DFT-r2SCAN run on Cs3Cu2P2Rb (space group Pm, monoclinic), -1.2% (100) biaxial strain finished: longest Rb bond length in the first coordination shell = 4.020 Å